Calculations on Te-Ge-As glass (32 at.% Ge and 24 at.% As, balance Te) with r2SCAN+rVV10 (remark: a learned potential made the glass) yield a density of 5.32 g cm⁻³.

Calculations on O5V2 [Cc] with r2SCAN+U yield a density of 3.21 g cm⁻³ and an E_compound − E_competing phases of 15 meV/atom. When O5V2 (Pmmn) is measured, the density is 3.357 g/cm³.

With r2SCAN+rVV10, we obtain for Co6Fe [R-3] a density of 8.99 g cm⁻³, a cohesive energy of the solid of 4.96 eV per atom and a DOS at E_F of 0.72 per eV per atom.

With r²SCAN, we obtain for CuMgTiZn [F-43m] ((110) biaxial strain, ε = +1%) a density of 5.465 g cm⁻³, a mean nearest-neighbour distance of 2.693 Å, a minimum distance from Zn to its nearest neighbors of 2.695 Å, a longest Zn–neighbour distance in the first coordination sphere of 2.720 Å and an out-of-plane strain normal to (110) of -0.533 %.

Calculations on AsFeSn [P-3m1] with r2SCAN+rVV10 yield a density of 7.03 g cm⁻³, an E_compound − E_competing phases of 36 meV/atom, a cohesive energy of the solid of 3.87 eV per atom and a DOS at E_F of 0.44 per eV per atom.

With r²SCAN, we obtain for BaCu2Ge2La [P4mm] a density of 6.416 g cm⁻³, a mean nearest-neighbour distance of 2.745 Å, a lattice constant a of 4.398 Å, a c lattice constant of 7.341 Å and a mean bond length between the Cu site and its 4 nearest neighbours of 2.561 Å.

Calculations on B4Dy2Fe5 [Fmmm] with r²SCAN yield a density of 8.27 g cm⁻³, an E_compound − E_competing phases of 52 meV/atom and a DOS at E_F of 0.28 per eV per atom.

Calculations on Be4CN8Si3 [C2] with r²SCAN yield a density of 3.143 g cm⁻³, a mean nearest-neighbour distance of 1.636 Å, a lattice constant a of 8.741 Å, a unit cell dimension b of 6.735 Å, a c lattice constant of 5.602 Å and a β angle of the conventional unit cell of 128.5 degrees.

Calculations on ZnMnSi2O6 [C2/c] with r2SCAN+U yield a density of 3.92 g cm⁻³ and an E_compound − E_competing phases of 11 meV/atom.

With HSE06, we obtain for ordered Cs0.5Rb0.5ICl6 [R-3m] a density of 2.727 g cm⁻³, a mean nearest-neighbour distance of 2.609 Å, a lattice constant a of 10.32 Å, a c lattice constant of 17.78 Å, a mean separation ⟨d⟩ between cesium and its 12 closest neighbors of 3.832 Å and a mean separation ⟨d⟩ between rubidium and its 12 closest neighbors of 3.728 Å.

With PBEsol, we obtain for Fe5In2Ti6 [Cmmm] a density of 7.14 g cm⁻³, an E_compound − E_competing phases of 43 meV/atom and a DOS at E_F of 0.53 per eV per atom.